When hcp Re (ε_biax = -2.4% in the (0001) plane) is calculated with DFT (PBE), the lowest zone-centre optic mode frequency (negative when imaginary) is 108.1 cm^-1.